Simulation summary

Q: What does DFT-HSE06 give for a substitutional Si impurity at the Sb site in monoclinic Li3Zn2SbO6 (No. 12)?
A: The transition level above valence band (0/-1) is 0.92 eV and the transition level below conduction band (0/-1) is 3.63 eV.

Q: What does r2SCAN with HSE06 band edges give for an O monovacancy in orthorhombic ZnSeO3 (No. 62) (site 8d at 0.19 0.08 0.37) (remark: further charges may be stable)?
A: The transition level above valence band (+2/+1) is 1.60 eV, the transition level below conduction band (+2/+1) is 3.58 eV, the transition level above valence band (+1/0) is 2.02 eV, the transition level below conduction band (+1/0) is 3.15 eV, the transition level above valence band (0/-2) is 3.31 eV and the transition level below conduction band (0/-2) is 1.86 eV.

Q: What does DFT-HSE06 give for a substitutional N impurity at the S site in tetragonal CuHg2AlS4 (No. 82)?
A: The transition level above valence band (0/-1) is 0.36 eV and the transition level below conduction band (0/-1) is 0.97 eV.

Q: What does DFT-HSE06 give for a substitutional Sc impurity at the Si site in SiO2 glass (mean over sites) (remark: this method failed its lab check; a learned potential made the glass; HSE06 spreads holes too much in silica)?
A: The transition level above valence band (0/-1) is 2.03 eV and the transition level below conduction band (0/-1) is 5.46 eV.

Q: What does DFT-r2SCAN give for Sn on Ga's site next to a vacancy of In in InGaZnO4 (P2/m) (an ordered alloy) (remark: the host may rearrange around Sn_Ga–v_In(+1); Sn_Ga–v_In(-1) can rearrange into a lower defect; Sn_Ga–v_In can rearrange into a lower defect)?
A: The transition level above valence band (+1/-1) is 0.00 eV.

Task: estimate the DFT-HSE06 result for a N monovacancy in B1 AlN.
Answer: transition level above valence band (+3/+2) 0.71 eV, transition level below conduction band (+3/+2) 5.35 eV, transition level above valence band (+2/+1) 1.16 eV, transition level below conduction band (+2/+1) 4.90 eV, transition level above valence band (+1/0) 4.76 eV and transition level below conduction band (+1/0) 1.30 eV

Task: estimate the DD-RSH-CAM result for interstitial O in α-V2O5 (Pmmn) (remark: further charges may be stable).
Answer: transition level above valence band (0/-2) 3.68 eV and transition level below conduction band (0/-2) 1.03 eV

Q: What does r2SCAN+rVV10 with HSE06 band edges give for S on Se's site in CsTeSe3 (P21/c) (site 4e at 0.12 0.6 0.47) (remark: further charges may be stable)?
A: The transition level above valence band (0/-2) is 0.89 eV and the transition level below conduction band (0/-2) is 0.41 eV.

Q: What does DFT-HSE06 give for an As monovacancy in rhombohedral CdAlAsSe (No. 160) (remark: further charges may be stable)?
A: The transition level above valence band (-1/-2) is 1.82 eV and the transition level below conduction band (-1/-2) is 0.19 eV.

Task: estimate the DFT-HSE06 result for a substitutional O impurity at the As site in tetragonal Ba13Sn8Si6As22 (No. 121) (site 8g at 0.19 0 0.5).
Answer: transition level above valence band (+1/0) 1.15 eV and transition level below conduction band (+1/0) 0.02 eV

Task: estimate the r2SCAN with HSE06 band edges result for P on Si's site in Ca2ThSi8O20 (I422).
Answer: transition level above valence band (+1/-1) 5.06 eV and transition level below conduction band (+1/-1) 1.74 eV

Task: estimate the r2SCAN with HSE06 band edges result for vanadium on the Sc site in orthorhombic ScVO4 (No. 63) (remark: further charges may be stable).
Answer: transition level above valence band (+2/+1) 1.66 eV, transition level below conduction band (+2/+1) 2.97 eV, transition level above valence band (+1/0) 2.66 eV, transition level below conduction band (+1/0) 1.97 eV, transition level above valence band (0/-1) 3.69 eV and transition level below conduction band (0/-1) 0.93 eV

Q: What does DFT-HSE06 give for a substitutional F impurity at the O site in CaCl2-type PtO2 (remark: further charges may be stable)?
A: The transition level above valence band (+1/0) is 1.45 eV and the transition level below conduction band (+1/0) is 0.59 eV.

Q: What does r2SCAN+rVV10 with HSE06 band edges give for a substitutional F impurity at the S site in monoclinic Ba3Sb2S7 (No. 15) (site 8f at 0.25 0.1 0.63) (remark: further charges may be stable)?
A: The transition level above valence band (+1/-1) is 1.25 eV and the transition level below conduction band (+1/-1) is 1.53 eV.

Task: estimate the r2SCAN with HSE06 band edges result for a substitutional La impurity at the Ca site in antiperovskite Ca3BiN.
Answer: transition level above valence band (+1/0) 1.04 eV and transition level below conduction band (+1/0) 0.01 eV

Q: What does r2SCAN with HSE06 band edges give for a substitutional Mg impurity at the Tb site in monoclinic TbTaO4 (No. 15) (remark: further charges may be stable; 4f levels left out)?
A: The transition level above valence band (+3/0) is 0.87 eV, the transition level below conduction band (+3/0) is 4.84 eV, the transition level above valence band (0/-1) is 0.90 eV and the transition level below conduction band (0/-1) is 4.81 eV.

Q: What does DFT-HSE06 give for a substitutional N impurity at the Te site in trigonal Ge3TeSe2 (No. 156)?
A: The transition level above valence band (0/-1) is 0.00 eV and the transition level below conduction band (0/-1) is 0.69 eV.

Task: estimate the r2SCAN with HSE06 band edges result for a substitutional S impurity at the F site in monoclinic BaWTeO5F2 (No. 14) (site 4e at 0.0 0.67 0.97) (remark: further charges may be stable).
Answer: transition level above valence band (+3/+1) 1.34 eV, transition level below conduction band (+3/+1) 3.20 eV, transition level above valence band (+1/-1) 2.29 eV and transition level below conduction band (+1/-1) 2.24 eV

Q: What does DFT-HSE06 give for a substitutional F impurity at the O site in anti-Ruddlesden–Popper Ca4Bi2O?
A: The transition level above valence band (+1/0) is 1.43 eV and the transition level below conduction band (+1/0) is 0.00 eV.

Task: estimate the r2SCAN+rVV10 with HSE06 band edges result for a Ca monovacancy in rhombohedral Ca8AsP3I4 (No. 166) (site 6c at 0 0 0.27).
Answer: transition level above valence band (-1/-2) 1.10 eV and transition level below conduction band (-1/-2) 1.17 eV

Q: What does DFT-HSE06 give for La on Zr's site next to Sr on Zr's site in monoclinic ZrO2 (P21/c) (remark: the host may rearrange around La_Zr–Sr_Zr(-1))?
A: The transition level above valence band (-1/-3) is 1.73 eV and the transition level below conduction band (-1/-3) is 3.48 eV.

Task: estimate the DD-RSH-CAM result for a substitutional Co impurity at the Er site in rhombohedral KErO2 (No. 166) (remark: further charges may be stable; 4f levels left out).
Answer: transition level above valence band (-1/-2) 7.31 eV and transition level below conduction band (-1/-2) 0.03 eV

Task: estimate the DD-RSH-CAM result for the Ti self-interstitial in tetragonal SrTiO3 (No. 99) (remark: By its imaginary polar vibration the perfect crystal would distort at 0 K, and these numbers are for the undistorted form).
Answer: transition level above valence band (+4/+3) 2.65 eV and transition level below conduction band (+4/+3) 1.67 eV

Q: What does r2SCAN+rVV10 with HSE06 band edges give for Cd on the Se site in tetragonal ordered Mg0.5Cd0.5Se (No. 115) (remark: further charges may be stable)?
A: The transition level above valence band (+2/+1) is 1.63 eV, the transition level below conduction band (+2/+1) is 0.86 eV, the transition level above valence band (+1/0) is 1.88 eV and the transition level below conduction band (+1/0) is 0.61 eV.